First-principles data

When orthorhombic copper magnesium vanadium oxide (CuMgVO₄) (space group Cmcm) is calculated with DFT-r2SCAN, the m*h,∥c is 2.4 m0, the b-axis hole effective mass is 3.0 m0 and the a-axis hole mass mh,a is 7.0 m0. When orthorhombic potassium gadolinium magnesium selenide (KGdMgSe₃) (space group Cmcm) is calculated with r²SCAN+rVV10, the a-axis hole mass mh,a is 1.1 m0, the b-axis hole effective mass is 1.6 m0 and the m*h,∥c is 8.3 m0.